Computed values

crystal; symmetry; system; functional; electronic density of states near the Fermi level (within about 0.2 eV) [states/eV per atom]; degree of spin polarisation around E_F [%]; maximum site-projected spin moment [μ_B]
tetragonal Fe4 Mn1 Ni1 Pd2; P4/mmm; [100] axis strained uniaxially by -1.2%; MGGAC; 0.633; -59.10; 3.635